r2SCAN+rVV10 with HSE06 band edges predicts that Li on Mg's site in MgCd4Te5 [R3m] (in the growth that favours it most) has a formation energy with Fermi level in mid gap of 0.20 eV.
r2SCAN+rVV10 and HSE06 gives linarite (PbCu(SO₄)(OH)₂) a strongest infrared line of 3013 cm-1, a strongest infrared line's intensity of 3221 km/mol, a total infrared intensity of 9939 km/mol and a highest polar longitudinal frequency of 3574 cm-1.
r2SCAN+U predicts that Ba2FeMoO6 [Immm] (remark: elastically unstable) has a density of 6.44 g/cm³.
DFT (r2SCAN) predicts that ScFe3Co8Ga4 [R-3m] has a magnetisation of 0.97 T and a spin polarisation at Fermi level of 16 %.
DFT (r2SCAN) predicts that Ca2LuRuO6 [P21/c] has a mean on site force constant (Ca) of 114 N/m, a mean on site force constant (Lu) of 261 N/m, a mean on site force constant (Ru) of 562 N/m and a mean on site force constant (O) of 184 N/m.
DFT (r2SCAN) gives Sc₂Pt₅Au [Pbam] a mean Bader basin volume (Sc) of 9.3 Å³, a mean Bader basin volume (Pt) of 18.3 Å³ and a mean Bader basin volume (Au) of 18.2 Å³.
DFT (r2SCAN) predicts that YLaSi₂ [Amm2] has a density of 4.925 g/cm³, a mean distance to the nearest neighbour of 2.783 Å, a lattice constant a of 3.916 Å, a lattice constant b of 4.458 Å, a lattice constant c of 10.97 Å and a mean distance from the Y site to its 7 nearest neighbours of 3.105 Å.
r2SCAN+rVV10 with HSE06 band edges predicts that a S self-interstitial (Sᵢ) in BaTeS₃ [Pnma] (remark: further charges may be stable) has a unpaired electrons (charge +2) of 0.00, a unpaired electrons (charge 0) of 0.00, a unpaired electrons (charge -1) of 1 and a unpaired electrons (charge -2) of 0.00.
r2SCAN+U gives MnScO₃ [P6₃cm] (T/K = 300) a lattice thermal conductivity within one 100 nm grain (a) of 5.0 W/(m K), a lattice thermal conductivity within one 100 nm grain (b) of 5.0 W/(m K) and a lattice thermal conductivity within one 100 nm grain (c) of 7.8 W/(m K).
hybrid DFT (HSE06) gives the (010) surface of Pb₂HgCrO₆ [P-1] (top layer O, then O and CrO, from the bulk band edges) a surface electron affinity of 4.07 eV.
rVV10 gives Sn₂Se [Cmcm] (2 GPa) a lowest optical phonon at the zone centre (negative if imaginary) of -26.27 cm⁻¹.
DFT (r2SCAN) predicts that BaS₃O₉ [P2₁] has an elastic constant (C44) of 9.9 GPa, an elastic constant (C55) of 16.4 GPa, an elastic constant (C66) of 12.2 GPa, an elastic constant (C15) of -3.6 GPa, an elastic constant (C25) of 3.2 GPa and an elastic constant (C35) of 5.9 GPa.
r2SCAN+rVV10 predicts that C₅H₅N₅O₂ [P-1] has a hole mass (at 6° from b) of 5.2 m_e, a hole mass (at 2° from the normal to the bc plane) of 17 m_e and a hole mass (at 6° from c) of 32 m_e.
SOGGA gives Hf₆C₃N [C2] a calculated band gap of 0.00 eV.
AM05 predicts that Si3GeSn2 [P3m1] has a density of states within about 0.4 eV of the Fermi level of 0.178 states/eV per atom.
DD-RSH-CAM predicts that Ru in an interstitial position (Ruᵢ) in sapphire (Al₂O₃) (remark: further charges may be stable) has a transition level above valence band (+1/0) of 7.90 eV, a transition level below conduction band (+1/0) of 2.15 eV, a transition level above valence band (0/-2) of 7.96 eV, a transition level below conduction band (0/-2) of 2.09 eV, a transition level above valence band (-2/-4) of 9.29 eV and a transition level below conduction band (-2/-4) of 0.77 eV.